First-principles data

compound  space group  system  theory  result
delafossite YCuO2  R-3m  copper self-interstitial, at the allowed chemical potentials that minimize its formation energy  r²SCAN with HSE06 band edges  midgap formation energy 1.96 eV
ThSiC2  I-42d  (102) facet  DFT (r2SCAN)  specific surface energy 1.43 J/m²
CaMg3Se4  Cm  -1.2% strain applied along the [010] axis  DFT (PBEsol)  total energy per atom referenced to zero strain 0.401 meV/atom; σ (uniaxial, tension positive) -0.375 GPa
ZrMo3B2C2  Amm2  -  DFT (r2SCAN)  density ρ 8.02 g/cm3; energy above the convex hull of competing phases 63 meV/atom; crystal binding energy relative to isolated atoms 6.77 eV per atom; electronic density of states at the Fermi level N(EF) 0.32 per eV per atom